DFT results

With r²SCAN+rVV10, we obtain for BiRbS2 (R-3m) a vibrational entropy (50 K) of 28.0 J/(mol K), a vibrational entropy (100 K) of 68.4 J/(mol K), a vibrational entropy (200 K) of 126.0 J/(mol K), a vibrational entropy (298 K) of 163.2 J/(mol K), a vibrational entropy (600 K) of 231.6 J/(mol K) and a vibrational entropy (1000 K) of 282.0 J/(mol K).